Task: estimate the GFN1-xTB (tight binding) result for Ge5Sn in I-4m2.
Answer: volume of the conventional unit cell (12 atoms) 306.1 Å³